DFT results

Formula & Space group & Functional & Result \\
\hline
Bi$_{2}$O$_{2}$Se & C2/c, monoclinic & r2SCAN+D4 & unit cell volume 396.7 Å³; number of atoms in the cell 20 \\
In$_{2}$AlNAs$_{2}$ & P3m1, trigonal & r2SCAN+SOC & unit cell volume 130.9 Å³; number of formula units Z 1 \\
Hf$_2$N$_4$RuTi & #47 & PBE & unit cell volume (8 atoms) 86.75 Å³; volume per atom 10.84 Å³ \\
Mg$_{2}$Ga & P$\bar{6}$2c, hexagonal & OFR2 & unit cell volume (18 atoms) 346.6 Å³ \\
Zn$_{3}$Sn$_{2}$SiO$_{9}$ & C2, monoclinic & r2SCAN & unit cell volume (Z = 2) 462.0 Å³ \\
Y$_{2}$Sc$_{2}$CSb$_{2}$ & I4/mmm, tetragonal & LDA & unit cell volume (Z = 2) 296.9 Å³; volume per atom 21.21 Å³ \\
Ni3Sn & P63/mmc & r2SCAN & unit cell volume 100.2 Å³; number of atoms in the cell 8 \\
K$_{2}$AuBr$_{2}$Cl$_{2}$ & Cmmm, orthorhombic & r2SCAN+SOC & unit cell volume (14 atoms) 442.6 Å³ \\
WTe$_{2}$ & P$\bar{3}$m1, trigonal & r2SCAN+rVV10 & unit cell volume (Z = 4) 312.0 Å³; volume per atom 26.00 Å³ \\
SnGeSi & C2/m & PBEsol & unit cell volume 303.4 Å³; number of formula units Z 4; volume per atom 25.28 Å³ \\
BaSrTiSnO6 & F-43m & r2SCAN+rVV10 & unit cell volume (40 atoms) 517.2 Å³; volume per atom 12.93 Å³ \\
Cs$_{2}$Na$_{4}$WO$_{6}$ & P$\bar{3}$m1, trigonal & r2SCAN & unit cell volume (13 atoms) 209.2 Å³; volume per atom 16.09 Å³ \\
ordered Sr$_{0.5}$Ca$_{0.5}$O$_{2}$ & C2, monoclinic & r2SCAN & unit cell volume (12 atoms) 167.4 Å³; volume per atom 13.95 Å³ \\
TaAlCo4 & F-43m & PBEsol & unit cell volume 281.3 Å³; number of atoms in the cell 24; volume per atom 11.72 Å³ \\
RbCs2As & Fm-3m & HSE06 & unit cell volume (Z = 4) 685.8 Å³ \\
Y2Al5In & I4/mmm & PBE & unit cell volume (16 atoms) 324.5 Å³ \\
Y$_{12}$Co$_{6}$Ga & Im$\bar{3}$, cubic & r2SCAN & unit cell volume 907.8 Å³; number of atoms in the cell 38 \\
Hg2AgInSe4 & I-42m & LAK & unit cell volume (Z = 2) 489.7 Å³ \\
TiO$_{2}$ & P6$_{3}$/mmc, hexagonal & rigid-ion Morse (force field) & unit cell volume 279.3 Å³; number of formula units Z 4; volume per atom 23.27 Å³ \\
AcCoO3 & C2/c & r2SCAN+U & unit cell volume 248.2 Å³; number of atoms in the cell 20 \\
Li$_{6}$NBr$_{3}$ & P2$_{1}$/c, monoclinic & r2SCAN & unit cell volume (Z = 2) 354.6 Å³ \\
ZrNb$_{3}$ & Immm, orthorhombic & r2SCAN & unit cell volume (8 atoms) 153.1 Å³ \\
Ba$_{5}$NiSn$_{3}$O$_{12}$ & P31m, trigonal & PBE+U & unit cell volume (21 atoms) 355.1 Å³ \\
Ga2SeS & P2/m & rev-vdW-DF2 & unit cell volume 187.9 Å³; number of formula units Z 2 \\